First-principles data

LaRh2Si2 (space group I4/mmm) by r2SCAN → mean phonon frequency (La) 114 cm-1, mean phonon frequency (Rh) 172 cm-1, mean phonon frequency (Si) 299 cm-1